{"formula": "ordered Sn0.5Si0.5O2", "sg": "Cmmm", "case": "+1% [001] uniaxial strain", "xc": "DFT-PBEsol", "min. optical phonon freq. at Γ (imag. as negative) [1/cm]": 139.1, "mean κ_lat (T = 300 K) [W m⁻¹ K⁻¹]": 25.73, "mean phonon thermal conductivity κ_ph at room temperature, excluding phonon-isotope scattering [W m⁻¹ K⁻¹]": 26.72}
{"formula": "Ga6AuLa", "sg": "P4/mmm", "case": "-2% biaxial strain parallel to (100)", "xc": "DFT-HSE06", "min. optical phonon freq. at Γ (imag. as negative) [1/cm]": 42.63}
{"formula": "diiron silicide (Fe2Si)", "sg": "P-3m1", "xc": "DFT-r2SCAN", "remark": "doubtful", "min. optical phonon freq. at Γ (imag. as negative) [1/cm]": 239.2}
{"formula": "Mn2FeGa", "sg": "F-43m", "case": "-3% biaxial strain in the (001) plane, other dimensions held", "xc": "PET-OMat-S (machine-learned potential)", "min. optical phonon freq. at Γ (imag. as negative) [1/cm]": 202.9}